DFT results

formula	symmetry	system	functional	electronic specific heat coefficient [mJ/(mol K²)]
Ta5Fe	P4/mmm, tetragonal	+2.4% biaxial strain in the (100) plane, other dimensions held	PBEsol+DMFT	16.926